First-principles data

crystal, symmetry, method, distance to the next valence band [eV]
SrCa3Se4, P4/mmm, r2SCAN+rVV10, 0.00
Rb3CuO2, P21/c, r2SCAN meta-GGA, 0.00
Ca4PdO6, R-3c, r2SCAN meta-GGA, 0.00
Pb₂SnS₃, "Imm2, no. 44", r2SCAN+rVV10, 1.32